{"compound": "Sn3Cu2Sc3", "space_group": "No. 189", "method": "DFT-PBEsol", "remark": "without LO-TO splitting", "highest phonon wavenumber at q = 0 (without LO–TO splitting) [1/cm]": 218}